DFT results

Within r²SCAN, WC-type chromium monocarbide [#187] is found to have a free-carrier plasma energy without interband screening of 3.87 eV, a minimum unscreened ħω_p over polarizations of 3.65 eV, a lowest bulk plasmon energy of 13.15 eV, an interband transition threshold of 0.33 eV, an α_s (opaque sample) of 43 % and a fraction of daylight transmitted by a 10-nm-thick film of 12 %.
Within r2SCAN+rVV10, CaIn6Bi2 [C2/m] is found to have a free-carrier plasma energy without interband screening of 4.88 eV, a minimum unscreened ħω_p over polarizations of 4.58 eV, a lowest bulk plasmon energy of 11.49 eV, a plasmonic quality factor −ε_1/ε_2 at 633 nm of 0.71, an α_s (opaque sample) of 24 % and a fraction of daylight transmitted by a 10-nm-thick film of 16 %.
Within r²SCAN, CaCoSi3 [Cmmm] is found to have a free-carrier plasma energy without interband screening of 4.14 eV, a minimum unscreened ħω_p over polarizations of 3.18 eV, a lowest bulk plasmon energy of 16.75 eV, an α_s (opaque sample) of 49 %, a fraction of daylight transmitted by a 10-nm-thick film of 41 % and a hyperbolic bandwidth of 0.00 eV.
Within r²SCAN, Co5B2P [#140] is found to have a free-carrier plasma energy without interband screening of 3.09 eV, a minimum unscreened ħω_p over polarizations of 2.92 eV, an α_s (opaque sample) of 44 %, a fraction of daylight transmitted by a 10-nm-thick film of 26 % and a mean ε2 over 800–2500 nm (interband only, no Drude term) of 39.
Within r²SCAN, BaAgSn [P63/mmc] is found to have a free-carrier plasma energy without interband screening of 3.66 eV, a minimum unscreened ħω_p over polarizations of 1.80 eV, a lowest bulk plasmon energy of 2.71 eV, a spectral width of the transmission window above the plasmon of 0.00 eV, a plasmonic quality factor −ε_1/ε_2 at 633 nm of 0.66 and an α_s (opaque sample) of 47 %.
Zr2O [P42/mnm] was studied in r²SCAN, where its free-carrier plasma energy without interband screening equals 3.96 eV, its lowest bulk plasmon energy equals 8.19 eV, its α_s (opaque sample) equals 50 %, its fraction of daylight transmitted by a 10-nm-thick film equals 25 %, its hyperbolic bandwidth equals 0.00 eV and its mean ε2 over 800–2500 nm (interband only, no Drude term) equals 19.
NiRhPt6 [#123] was studied in r²SCAN, where its free-carrier plasma energy without interband screening equals 6.32 eV, its minimum unscreened ħω_p over polarizations equals 5.77 eV, its plasmonic quality factor −ε_1/ε_2 at 633 nm equals 0.74, its α_s (opaque sample) equals 22 %, its fraction of daylight transmitted by a 10-nm-thick film equals 15 % and its hyperbolic bandwidth equals 0.00 eV.
ZrTeS [#6] was studied in r2SCAN+rVV10, where its free-carrier plasma energy without interband screening equals 2.93 eV, its minimum unscreened ħω_p over polarizations equals 0.69 eV, its lowest bulk plasmon energy equals 18.69 eV, its α_s (opaque sample) equals 61 %, its fraction of daylight transmitted by a 10-nm-thick film equals 40 % and its hyperbolic bandwidth equals 0.76 eV.
Zr4CoAl [#97] was studied in r²SCAN, where its free-carrier plasma energy without interband screening equals 2.49 eV, its minimum unscreened ħω_p over polarizations equals 2.07 eV, its lowest bulk plasmon energy equals 16.53 eV, its plasmonic quality factor −ε_1/ε_2 at 633 nm equals 0.28, its α_s (opaque sample) equals 36 % and its fraction of daylight transmitted by a 10-nm-thick film equals 24 %.
Within r²SCAN, MgHf5N6 [#12] is found to have a free-carrier plasma energy without interband screening of 6.05 eV, a minimum unscreened ħω_p over polarizations of 5.06 eV, a lowest bulk plasmon energy of 2.98 eV, a spectral width of the transmission window above the plasmon of 0.12 eV, a plasmonic quality factor −ε_1/ε_2 at 633 nm of 2.7 and an α_s (opaque sample) of 26 %.
YCu6Au6 [Immm] was studied in r²SCAN, where its free-carrier plasma energy without interband screening equals 5.28 eV, its minimum unscreened ħω_p over polarizations equals 4.57 eV, its plasmonic quality factor −ε_1/ε_2 at 633 nm equals 0.89, its α_s (opaque sample) equals 27 %, its fraction of daylight transmitted by a 10-nm-thick film equals 34 % and its hyperbolic bandwidth equals 0.00 eV.
Pd2In2Al [#164] was studied in r²SCAN, where its free-carrier plasma energy without interband screening equals 5.90 eV, its minimum unscreened ħω_p over polarizations equals 5.14 eV, its lowest bulk plasmon energy equals 12.96 eV, its α_s (opaque sample) equals 41 %, its fraction of daylight transmitted by a 10-nm-thick film equals 25 % and its hyperbolic bandwidth equals 0.00 eV.
Within r²SCAN, Mg2Al [#63] is found to have a free-carrier plasma energy without interband screening of 7.75 eV, a minimum unscreened ħω_p over polarizations of 7.45 eV, a lowest bulk plasmon energy of 12.55 eV, a plasmonic quality factor −ε_1/ε_2 at 633 nm of 2.0, an α_s (opaque sample) of 13 % and a fraction of daylight transmitted by a 10-nm-thick film of 16 %.
Sc6Ge2Se3S [#12] was studied in r²SCAN, where its free-carrier plasma energy without interband screening equals 3.77 eV, its minimum unscreened ħω_p over polarizations equals 3.35 eV, its lowest bulk plasmon energy equals 17.85 eV, its α_s (opaque sample) equals 58 %, its fraction of daylight transmitted by a 10-nm-thick film equals 38 % and its hyperbolic bandwidth equals 0.00 eV.
Ca5MgZn2 [I4/mcm] was studied in r²SCAN, where its free-carrier plasma energy without interband screening equals 3.36 eV, its lowest bulk plasmon energy equals 10.05 eV, its plasmonic quality factor −ε_1/ε_2 at 633 nm equals 2.1, its α_s (opaque sample) equals 22 %, its fraction of daylight transmitted by a 10-nm-thick film equals 55 % and its hyperbolic bandwidth equals 0.00 eV.
Within r²SCAN, Cs4AuSe [#141] is found to have a free-carrier plasma energy without interband screening of 1.16 eV, a minimum unscreened ħω_p over polarizations of 0.72 eV, a lowest bulk plasmon energy of 1.15 eV, a spectral width of the transmission window above the plasmon of 1.40 eV, an α_s (opaque sample) of 80 % and a fraction of daylight transmitted by a 10-nm-thick film of 94 %.
CaRuRh2Ga4 [#166] was studied in r²SCAN, where its free-carrier plasma energy without interband screening equals 3.75 eV, its minimum unscreened ħω_p over polarizations equals 1.35 eV, its lowest bulk plasmon energy equals 17.00 eV, its α_s (opaque sample) equals 47 %, its fraction of daylight transmitted by a 10-nm-thick film equals 24 % and its hyperbolic bandwidth equals 0.13 eV.
Sc4IrZn3 [#123] was studied in r²SCAN, where its free-carrier plasma energy without interband screening equals 3.61 eV, its lowest bulk plasmon energy equals 13.51 eV, its α_s (opaque sample) equals 47 %, its fraction of daylight transmitted by a 10-nm-thick film equals 31 %, its hyperbolic bandwidth equals 0.00 eV and its mean ε2 over 800–2500 nm (interband only, no Drude term) equals 23.